Within r²SCAN, Ba3Sc2WO9 (space group P-3m1) is found to have a hole polaron coupling constant (Froehlich alpha) of 3.82, a hole-polaron binding energy E$_b$ of 282 meV and an effective longitudinal optical phonon frequency of 70 meV.